DFT results

## Sc2ZrZn8 (Immm)
r2SCAN meta-GGA results
Vzz at the Sc nucleus: 1.35 ×10²¹ V/m²
quadrupole asymmetry parameter for scandium: 0.77
Sc quadrupolar coupling constant CQ (absolute value): 7.19 MHz
position of the highest-frequency peak in the scandium NQR spectrum: 1.44 MHz
Vzz at the Zr nucleus: 7.56 ×10²¹ V/m²
quadrupole asymmetry parameter for zirconium: 0.61

## FeNiRh (I4mm)
r2SCAN meta-GGA results
Vzz at the Fe nucleus: 1.74 ×10²¹ V/m²
quadrupole asymmetry parameter for iron: 0.00
Vzz at the Ni nucleus: -3.64 ×10²¹ V/m²
quadrupole asymmetry parameter for nickel: 0.00
Ni quadrupolar coupling constant CQ (absolute value): 14.3 MHz
position of the highest-frequency peak in the nickel NQR spectrum: 7.14 MHz

## Cu3Au8Ga2 (P2/m)
r2SCAN meta-GGA results
Vzz at the Ga nucleus: -2.51 ×10²¹ V/m²
quadrupole asymmetry parameter for gallium: 0.63
Ga quadrupolar coupling constant CQ (absolute value): 10.4 MHz
position of the highest-frequency peak in the gallium NQR spectrum: 5.52 MHz

## K2LaPu3O12 (C2/m)
r²SCAN+U results
Vzz at the K nucleus: 0.69 ×10²¹ V/m²
quadrupole asymmetry parameter for potassium: 0.82
K quadrupolar coupling constant CQ (absolute value): 1.00 MHz
position of the highest-frequency peak in the potassium NQR spectrum: 0.556 MHz
Vzz at the La nucleus: -16.8 ×10²¹ V/m²
quadrupole asymmetry parameter for lanthanum: 0.26